Calculated properties

With r²SCAN, we obtain for FeNi₂Pd₆ (P3̄) a ρλ figure of merit along the worst transport axis of 15.3 ×10⁻¹⁶ Ω m² and a transport spin polarization of 51 %.